First-principles data

[DFT (PBEsol)] CdPbS2 (space group Pmn21): cell volume V = 188.8 Å³, number of formula units Z = 2